| Compound | Symmetry | Method | Volume of the unit cell (hexagonal axes) [Å³] | Number of atoms in the cell | Volume per atom [Å³] |
|---|---|---|---|---|---|
| Na2InBiCl6 | No. 146 | r²SCAN | 863.8 | 30 | 28.79 |